First-principles data

La3Y2LuSe3S3 in Cm, #8 was studied in DFT-r2SCAN, where its unit cell volume equals 584.7 Å³ and its number of formula units Z equals 2.

Mn3Fe in I4/mmm, #139 was studied in DFT-r2SCAN, where its unit cell volume (16 atoms) equals 213.6 Å³.

K2PmYO4 in P2/m, #10 was studied in DFT-r2SCAN, where its unit cell volume equals 133.7 Å³ and its number of atoms in the cell equals 8.

Within DFT-HSE06, Co4P4SeS3 in R3 is found to have a unit cell volume (hexagonal axes) of 481.4 Å³ and a number of atoms in the cell of 36.

ordered Sn2.5Si0.5C in Pm, #6 was studied in DFT-r2SCAN, where its unit cell volume (8 atoms) equals 192.5 Å³.

GeSi4C4Sn in P3m1, #156 was studied in PET-OMat-S (machine-learned potential), where its unit cell volume equals 133.6 Å³ and its number of formula units Z equals 1.

CaRuCoAs2 in I-4m2, #119 was studied in DFT-PBEsol, where its unit cell volume (Z = 2) equals 169.0 Å³.

Within SOGGA, NbV2RuN4 in P3m1, #156 is found to have a unit cell volume of 73.73 Å³ and a number of formula units Z of 1.

Ti4Si3GeTe4 in I-42m was studied in vdW-DF3-opt2 (remark: doubtful: it relaxed to a cell whose proportions differ from the given one's by over 8%), where its unit cell volume equals 480.7 Å³, its number of formula units Z equals 2 and its volume per atom equals 20.03 Å³.

Within PET-OMAD-S (machine-learned potential), MgZnY in P-62m is found to have a unit cell volume of 206.1 Å³, a number of atoms in the cell of 9 and a volume per atom of 22.90 Å³.

Within DFT-r2SCAN, BaBO3 in P1, #1 is found to have a unit cell volume of 157.2 Å³ and a number of atoms in the cell of 10.

Within DFT-r2SCAN, LiSrPuO5 in C2/c is found to have a unit cell volume of 475.2 Å³ and a number of atoms in the cell of 32.